Computed values

Compound & Space group & Theory & Remark & Result \\
\hline
Na$_{2}$CdHfF$_{8}$ & I$\bar{4}$, #82 & r2SCAN meta-GGA & - & net moment per formula unit 0.00 μB \\
Ti$_{2}$Ta$_{2}$O$_{9}$ & Cmmm, #65 & r2SCAN meta-GGA & - & net moment m per formula unit 0.00 μ_B \\
Ca$_{2}$Mg(CN$_{2}$)$_{3}$ & R$\bar{3}$c, #167 & r2SCAN+rVV10 & - & magnetic moment 0.00 μB per formula unit \\
W$_{2}$Si & Fddd, #70 & GGA-PBEsol & - & net moment m per formula unit 0.00 μ_B \\
Zr$_{3}$Be$_{2}$B$_{4}$ & P$\bar{6}$2m, #189 & r2SCAN meta-GGA & - & magnetic moment 0.00 μB per formula unit \\
VFe$_{6}$Ge$_{6}$ & P6/mmm, #191 & GGA-PBE & - & net moment m per formula unit 0.00 μ_B \\
YRe$_{2}$SiC & Cmcm, #63 & GGA-PBE & - & magnetic moment 0.00 μB/formula unit \\
MgBe4Se5 & I-4 & r2SCAN+rVV10 & - & net magnetic moment 0.00 μB/formula unit \\
Sc2MnNi & P4/mmm & PBEsol+SOC & another spin order may be lower & net magnetisation 2.71 μB per formula unit \\
MnNi$_{2}$Ag$_{3}$ & Fd$\bar{3}$m, #227 & r2SCAN meta-GGA & - & total magnetic moment per formula unit 4.37 μB \\
Pa$_{3}$Pt & Pnma, #62 & r2SCAN meta-GGA & - & magnetic moment 0.00 μB per formula unit \\
MnTiCl$_{6}$ & R$\bar{3}$, #148 & HLE17 & another spin order may be lower & magnetic moment 5.00 μB/formula unit \\
Na2ZrGe2O7 & P-1 & r2SCAN+rVV10 & - & magnetic moment per formula unit 0.00 μB \\
Ba$_{3}$Sr$_{4}$Ge$_{13}$ & P3, #143 & r2SCAN meta-GGA & - & total spin moment 0.00 μB/formula unit \\
SrS$_{2}$O$_{7}$ & C2/c, #15 & GGA-PBE & - & magnetic moment 0.00 μB per formula unit \\
ZnH(OH) & Pna2$_{1}$, #33 & r2SCAN meta-GGA & - & total spin moment per formula unit 0.00 μB \\